Calculated properties

With DFT-r2SCAN, we obtain for monoclinic Zn₂Au₂O₃ (space group P2₁/c) a unit cell volume (56 atoms) of 748.7 Å³.

Calculations on tetragonal Sc₁₀Se₁₉ (space group P4₂/n) with r²SCANh yield a volume of the unit cell (58 atoms) of 1194 Å³.

Calculations on rhombohedral Ni₁₅Zn₁₂Al₂As₂ (space group R3̄m) with DFT-r2SCAN yield a unit-cell volume (hexagonal axes, 93 atoms) of 1160 Å³ and a volume per atom of 12.47 Å³.

With r²SCAN+rVV10, we obtain for B4 MgS a unit-cell volume of 90.00 Å³, a number of atoms in the cell of 4 and a volume per atom of 22.50 Å³.

Calculations on tetragonal Na₂AuH₅ (space group I4mm) with DFT-HSE06 yield a cell volume of 202.6 Å³ and a number of formula units Z of 2.

Calculations on monoclinic Cu₄SnPbSe₆ (space group Cm) with DFT-HSE06 yield a volume of the unit cell of 576.9 Å³, a number of atoms in the cell of 24 and a volume per atom of 24.04 Å³.

With EAM (force field), we obtain for tetragonal Fe₂Co₂PdNi (space group P4/mmm) a volume of the unit cell of 71.41 Å³ and a number of atoms in the cell of 6.

Calculations on Be3As2 (space group P-3m1) with r²SCANh yield a cell volume (5 atoms) of 68.45 Å³ and a volume per atom of 13.69 Å³.